Simulation summary

1. MgTeS3 (P63): r2SCAN+rVV10 lowest optical phonon frequency at Γ 88 1/cm, highest optical phonon frequency for q → 0 including the nonanalytic term 386 1/cm, mean wavenumber of the polar vibrational modes 233 1/cm